First-principles data

Cu3Pd4Zr2 in C2/m
functional: r²SCAN
G: 50.5 GPa
Young's modulus (Y): 137 GPa
Poisson ratio (ν): 0.36
ρ: 9.75 g/cm3
inverse volume compressibility: 166 GPa
universal anisotropy factor AU: 1.7

Ni2SrGe in P63/mmc
functional: r²SCAN+rVV10
G: 38 GPa
Young's modulus (Y): 98 GPa

UCr3Na4O14 in P-1
functional: r²SCAN+rVV10
G: 15 GPa
Young's modulus (Y): 39 GPa

Zr2AuZn in P4/mmm
functional: r²SCAN
G: 34.1 GPa
Young's modulus (Y): 93.5 GPa
Poisson ratio (ν): 0.37
ρ: 9.74 g/cm3
inverse volume compressibility: 120 GPa
universal anisotropy factor AU: 2.6

Cu2Pt9Co in P4/mmm
functional: r²SCAN
G: 83.1 GPa
Young's modulus (Y): 224 GPa
Poisson ratio (ν): 0.35
ρ: 18.6 g/cm3
inverse volume compressibility: 245 GPa
universal anisotropy factor AU: 0.37

C15H13F in Cc
functional: r²SCAN+rVV10
G: 4.0 GPa
Young's modulus (Y): 10.8 GPa
Poisson ratio (ν): 0.34
ρ: 1.33 g/cm3
inverse volume compressibility: 11.2 GPa
universal anisotropy factor AU: 1.2

o-Fe3B
functional: r²SCAN
G: 107 GPa
Young's modulus (Y): 274 GPa
experiment: Fe3B (amorphous): Young's modulus = 175.5 GPa (293 K)

V2Ti3O9 in C2/c
functional: r²SCAN+U
G: 100 GPa
Young's modulus (Y): 260 GPa

VTaO4 in Cmmm
functional: r²SCAN+U
G: 101 GPa
Young's modulus (Y): 263 GPa
Poisson ratio (ν): 0.31
ρ: 7.36 g/cm3
inverse volume compressibility: 220 GPa
universal anisotropy factor AU: 1.7

Pt2B in Pnnm
functional: r²SCAN
G: 63 GPa
Young's modulus (Y): 175 GPa

CuMg3Y in Cmmm
functional: r²SCAN
G: 26.5 GPa
Young's modulus (Y): 68.0 GPa
Poisson ratio (ν): 0.28
ρ: 3.43 g/cm3
inverse volume compressibility: 52.3 GPa
universal anisotropy factor AU: 3.3

NbRh2Ir in P4/mmm
functional: r²SCAN
G: 178 GPa
Young's modulus (Y): 446 GPa
Poisson ratio (ν): 0.25
ρ: 14 g/cm3
inverse volume compressibility: 295 GPa
universal anisotropy factor AU: 0.28